DFT results

compound & symmetry & functional & result \\
\hline
Mg₃NbAu₄ & P4/mmm, tetragonal & MS-PBEl & unit cell volume 138.6 Å³; number of formula units Z 1 \\
SrAu2ZnGa2 & P-3m1 & r2SCAN & unit-cell volume (Z = 1) 124.3 Å³ \\